DFT results

r2SCAN+rVV10 run on CuFeO(AsO4) (space group C2/c) finished: density = 4.88 g cm⁻³, formation energy with respect to competing phases = 51 meV/atom, cohesive energy = 4.59 eV atom⁻¹